monoclinic CsAgVBr6 (C2, No. 5) / r2SCAN+U+rVV10 / V–Br nearest-neighbor distance 2.46 angstrom / Ag–Br nearest-neighbor distance 2.61 angstrom / Cs–Br nearest-neighbor distance 3.53 angstrom
monoclinic La3Ag2Si4 (C2/m, No. 12) / r2SCAN / shortest Si–Si distance 2.39 angstrom / Ag–Si nearest-neighbor distance 2.51 angstrom / La–Si nearest-neighbor distance 3.18 angstrom
orthorhombic YMoSi (Pnma, No. 62) / r2SCAN / Mo–Si nearest-neighbor distance 2.58 angstrom / Y–Si nearest-neighbor distance 2.88 angstrom
monoclinic Rb2Sn3Cl8 (C2/m, No. 12) / r2SCAN+rVV10 / Sn–Cl nearest-neighbor distance 2.66 angstrom / Rb–Cl nearest-neighbor distance 3.23 angstrom